NaBa3BiO6 [R-3c, rhombohedral] | PBEsol | atomic volume 17 A^3/atom